DFT results

Within r2SCAN, hexagonal YAuSn in P63mc, no. 186 is found to have a total magnetic moment of 0.00 μB/formula unit.

Within r2SCAN, Sc2V3Ge4 in Pnma is found to have a total spin moment per formula unit of 0.00 μB.

Within r2SCAN+rVV10, Cu2InGaS4 in I-4 is found to have a total spin moment of 0.00 μB per formula unit.

trigonal CoAgCu in P3m1, no. 156 was studied in PBEsol (remark: not the ground state), where its total magnetic moment per formula unit equals 1.54 μB.